First-principles data

Calculations on LaBi (P4/mmm) with PBEsol yield a unit cell volume (Z = 1) of 61.79 Å³ and a volume per atom of 30.89 Å³.
Calculations on AlP (P63/mmc) with r2SCAN+rVV10 yield a unit cell volume of 103.4 Å³ and a number of atoms in the cell of 4.